Computed values

MgGa2 (space group P63/mmc, No. 194); DFT-r2SCAN; Ga 4s orbital occupancy per atom: 1.1; occupied Ga 4s band center relative to the Fermi level: -7.02 eV; Ga 4p orbital occupancy per atom: 2.6; occupied Ga 4p band center relative to the Fermi level: -3.69 eV
ScZrPt2Zn2 (space group P-3m1); DFT-r2SCAN; Sc 3d orbital occupancy per atom: 2.0; occupied Sc 3d band center relative to the Fermi level: -2.24 eV; Zr 4d orbital occupancy per atom: 3.2; occupied Zr 4d band center relative to the Fermi level: -2.57 eV; Pt 5d orbital occupancy per atom: 9.1; occupied Pt 5d band center relative to the Fermi level: -3.52 eV
FeNi14Zn (space group Amm2, No. 38); DFT-r2SCAN; Fe 3d orbital occupancy per atom: 6.6; occupied Fe 3d band center relative to the Fermi level: -3.51 eV; Ni 3d orbital occupancy per atom: 8.8; occupied Ni 3d band center relative to the Fermi level: -2.30 eV; Zn 3d orbital occupancy per atom: 9.9; occupied Zn 3d band center relative to the Fermi level: -7.63 eV
La3TeO6Cl3 (space group P63/m, No. 176); DFT-r2SCAN; Te 5p orbital occupancy per atom: 1.3; Te 5p-band center vs. VBM (occupied states): -4.87 eV; Cl 3p orbital occupancy per atom: 5.4; Cl 3p-band center vs. VBM (occupied states): -1.56 eV; O 2p orbital occupancy per atom: 4.8; O 2p-band center vs. VBM (occupied states): -1.83 eV
ScRu2Sn (space group P4/mmm, No. 123); DFT-r2SCAN; Sn 5p orbital occupancy per atom: 2.7; occupied Sn 5p band center relative to the Fermi level: -3.63 eV
K2Ga2O(BO3)2 (space group P321, No. 150); DFT-r2SCAN; K 3p orbital occupancy per atom: 6.0; K 3p-band center vs. VBM (occupied states): -11.13 eV; Ga 4s orbital occupancy per atom: 0.5; Ga 4s-band center vs. VBM (occupied states): -6.17 eV; Ga 4p orbital occupancy per atom: 0.8; Ga 4p-band center vs. VBM (occupied states): -3.55 eV
NbPd5Zn4 (space group P4/mmm, No. 123); DFT-r2SCAN; Nb 4d orbital occupancy per atom: 4.2; occupied Nb 4d band center relative to the Fermi level: -2.24 eV; Pd 4d orbital occupancy per atom: 9.5; occupied Pd 4d band center relative to the Fermi level: -3.43 eV; Zn 3d orbital occupancy per atom: 10; occupied Zn 3d band center relative to the Fermi level: -7.50 eV
Hf2Ni2AlBi (space group I-42d, No. 122); DFT-r2SCAN; Bi 6s orbital occupancy per atom: 1.6; Bi 6s-band center vs. VBM (occupied states): -11.80 eV; Bi 6p orbital occupancy per atom: 3.6; Bi 6p-band center vs. VBM (occupied states): -3.47 eV
CsRbCN2 (space group Cm); DFT-r2SCAN; N 2p orbital occupancy per atom: 4.1; N 2p-band center vs. VBM (occupied states): -2.51 eV
Y2MgSi2 (space group P4/mbm, No. 127); DFT-r2SCAN; Y 4d orbital occupancy per atom: 2.3; occupied Y 4d band center relative to the Fermi level: -2.07 eV; Si 3p orbital occupancy per atom: 3.3; occupied Si 3p band center relative to the Fermi level: -2.64 eV
Na3ScCr2O6 (space group C2/m, No. 12); r2SCAN+U; Sc 3d orbital occupancy per atom: 1.2; Sc 3d-band center vs. VBM (occupied states): -3.32 eV; Cr 3d orbital occupancy per atom: 4.1; Cr 3d-band center vs. VBM (occupied states): -1.93 eV; O 2p orbital occupancy per atom: 5.1; O 2p-band center vs. VBM (occupied states): -2.85 eV
ScIr3Ge7 (space group R-3c); DFT-r2SCAN; Ge 4p orbital occupancy per atom: 2.7; occupied Ge 4p band center relative to the Fermi level: -5.10 eV
CsYbInTe3 (space group Cmcm, No. 63); r2SCAN+rVV10; Cs 5p orbital occupancy per atom: 6.0; occupied Cs 5p band center relative to the Fermi level: -9.91 eV; Yb 5d orbital occupancy per atom: 1.6; Yb 4f orbital occupancy per atom: 13.8; occupied Yb 4f band center relative to the Fermi level: -0.30 eV; In 5s orbital occupancy per atom: 1.1
Cu9ZnAl2 (space group P4/mmm, No. 123); DFT-r2SCAN; Cu 3d orbital occupancy per atom: 9.8; occupied Cu 3d band center relative to the Fermi level: -3.45 eV; Zn 3d orbital occupancy per atom: 10; occupied Zn 3d band center relative to the Fermi level: -7.72 eV; Al 3p orbital occupancy per atom: 2.8; occupied Al 3p band center relative to the Fermi level: -4.17 eV
Nb14WMo (space group Cmmm, No. 65); DFT-r2SCAN; Nb 4d orbital occupancy per atom: 4.2; occupied Nb 4d band center relative to the Fermi level: -1.72 eV; W 5d orbital occupancy per atom: 4.9; occupied W 5d band center relative to the Fermi level: -1.93 eV; Mo 4d orbital occupancy per atom: 5.3; occupied Mo 4d band center relative to the Fermi level: -1.91 eV
Hf3V8In (space group R3m, No. 160); DFT-r2SCAN; Hf 5d orbital occupancy per atom: 3.1; occupied Hf 5d band center relative to the Fermi level: -1.45 eV; V 3d orbital occupancy per atom: 4.0; occupied V 3d band center relative to the Fermi level: -1.26 eV; In 5s orbital occupancy per atom: 1.2; occupied In 5s band center relative to the Fermi level: -6.44 eV
La3FeAg (space group C2/m, No. 12); DFT-r2SCAN; La 5d orbital occupancy per atom: 2.3; occupied La 5d band center relative to the Fermi level: -1.30 eV; La 4f orbital occupancy per atom: 0.1; occupied La 4f band center relative to the Fermi level: -1.11 eV; Fe 3d orbital occupancy per atom: 6.7; occupied Fe 3d band center relative to the Fermi level: -2.32 eV
PtSnS (space group Pca21); DFT-r2SCAN; S 3p orbital occupancy per atom: 4.6; S 3p-band center vs. VBM (occupied states): -3.69 eV
CsPtO2 (space group Cmcm, No. 63); r2SCAN+rVV10; Cs 5p orbital occupancy per atom: 5.9; Cs 5p-band center vs. VBM (occupied states): -7.98 eV; Pt 5d orbital occupancy per atom: 8.0; Pt 5d-band center vs. VBM (occupied states): -2.85 eV; O 2p orbital occupancy per atom: 4.9; O 2p-band center vs. VBM (occupied states): -3.70 eV
PaSc2Fe2 (space group Immm); DFT-r2SCAN; Fe 3d orbital occupancy per atom: 7.0; occupied Fe 3d band center relative to the Fermi level: -1.86 eV
CeNi2Al5 (space group Immm); DFT-r2SCAN; Al 3p orbital occupancy per atom: 2.2; occupied Al 3p band center relative to the Fermi level: -3.57 eV
K3V(PO4)2 (space group P-3m1, No. 164); r2SCAN+U; K 3p orbital occupancy per atom: 6.0; K 3p-band center vs. VBM (occupied states): -12.65 eV; V 3d orbital occupancy per atom: 3.0; V 3d-band center vs. VBM (occupied states): -2.38 eV; P 3p orbital occupancy per atom: 1.0; P 3p-band center vs. VBM (occupied states): -6.02 eV
RbAgMoBr6 (space group C2/c, No. 15); r2SCAN+U+rVV10; Br 4p orbital occupancy per atom: 5.4; Br 4p-band center vs. VBM (occupied states): -1.93 eV
SrAuGa (space group P-6m2, No. 187); DFT-r2SCAN; Au 5d orbital occupancy per atom: 9.7; occupied Au 5d band center relative to the Fermi level: -4.78 eV; Ga 4s orbital occupancy per atom: 1.6; occupied Ga 4s band center relative to the Fermi level: -6.11 eV; Ga 4p orbital occupancy per atom: 2.7; occupied Ga 4p band center relative to the Fermi level: -2.02 eV
Tl2CeSe2Cl2 (space group I4/mmm); r2SCAN+rVV10; Tl 6s orbital occupancy per atom: 1.9; Tl 6s-band center vs. VBM (occupied states): -4.23 eV; Tl 6p orbital occupancy per atom: 0.7; Ce 5d orbital occupancy per atom: 2.1; Ce 4f orbital occupancy per atom: 1.0; Ce 4f-band center vs. VBM (occupied states): -1.29 eV
Sc5Ru6Sn (space group Cmmm, No. 65); DFT-r2SCAN; Sc 3d orbital occupancy per atom: 1.8; occupied Sc 3d band center relative to the Fermi level: -1.83 eV; Ru 4d orbital occupancy per atom: 7.6; occupied Ru 4d band center relative to the Fermi level: -1.68 eV; Sn 5s orbital occupancy per atom: 1.2; occupied Sn 5s band center relative to the Fermi level: -8.29 eV
C20H14ClNO2 (space group P-1, No. 2); r2SCAN+rVV10; C 2p orbital occupancy per atom: 2.7; C 2p-band center vs. VBM (occupied states): -5.10 eV; H 1s orbital occupancy per atom: 0.7; H 1s-band center vs. VBM (occupied states): -6.16 eV; O 2p orbital occupancy per atom: 4.6; O 2p-band center vs. VBM (occupied states): -4.41 eV
FrNaF2 (space group P4/nmm); DFT-r2SCAN; F 2p orbital occupancy per atom: 5.8; F 2p-band center vs. VBM (occupied states): -0.79 eV
MgSc2TaN4 (space group P2/m, No. 10); DFT-r2SCAN; Sc 3d orbital occupancy per atom: 1.5; occupied Sc 3d band center relative to the Fermi level: -4.19 eV; Ta 5d orbital occupancy per atom: 2.9; occupied Ta 5d band center relative to the Fermi level: -4.97 eV; N 2p orbital occupancy per atom: 4.4; occupied N 2p band center relative to the Fermi level: -4.44 eV
Ir3In2Sn2 (space group C2/m, No. 12); DFT-r2SCAN; Ir 5d orbital occupancy per atom: 8.1; occupied Ir 5d band center relative to the Fermi level: -2.79 eV; In 5s orbital occupancy per atom: 1.2; occupied In 5s band center relative to the Fermi level: -5.92 eV; In 5p orbital occupancy per atom: 1.9; occupied In 5p band center relative to the Fermi level: -3.89 eV
YZnGa (space group Imm2); DFT-r2SCAN; Ga 4p orbital occupancy per atom: 2.9; occupied Ga 4p band center relative to the Fermi level: -2.32 eV
SrRhAlSi2 (space group I-4m2); DFT-r2SCAN; Rh 4d orbital occupancy per atom: 8.5; occupied Rh 4d band center relative to the Fermi level: -2.60 eV; Al 3p orbital occupancy per atom: 2.2; occupied Al 3p band center relative to the Fermi level: -4.24 eV; Si 3p orbital occupancy per atom: 3.2; occupied Si 3p band center relative to the Fermi level: -3.21 eV